First-principles data

Compound; Symmetry; Functional; g(EF) [per eV per atom]
Zr3Ta2Ga3; P63/mcm, #193; DFT-r2SCAN; 0.37
BaAuBi; I41md, #109; r2SCAN+rVV10; 0.12
BaSr3Pt; I4mm, #107; r2SCAN+rVV10; 0.59
Y3Ni8Sn; R3m; DFT-r2SCAN; 0.80